{"formula": "rhombohedral Pb4GeTe5", "sg": "R-3m", "xc": "optB86b-vdW", "formation energy [eV/atom]": -0.31}
{"formula": "hexagonal Ba5Al6", "sg": "P-6m2", "xc": "DFT (r2SCAN)", "formation energy [eV/atom]": -0.27}
{"formula": "Sr2IrO4", "sg": "I4/mmm", "xc": "DFT (r2SCAN)", "formation energy [eV/atom]": -2.17}
{"formula": "tetragonal Pb2MgS3", "sg": "I4/mmm", "xc": "hybrid DFT (HSE06)", "remark": "doubtful: it includes the strain energy of another functional's geometry", "formation energy [eV/atom]": -0.84}
{"formula": "monoclinic TiMo3As4", "sg": "Pm", "xc": "DFT (r2SCAN)", "formation energy [eV/atom]": -0.47}
{"formula": "monoclinic Rh3Zn8", "sg": "C2/m", "xc": "DFT (r2SCAN)", "formation energy [eV/atom]": -0.35}
{"formula": "tetragonal Ba2Au4In3Sn", "sg": "P-4m2", "xc": "DFT (r2SCAN)", "formation energy [eV/atom]": -0.64}
{"formula": "BaSr2In2O6", "sg": "I4mm", "xc": "DFT (r2SCAN)", "formation energy [eV/atom]": -2.43}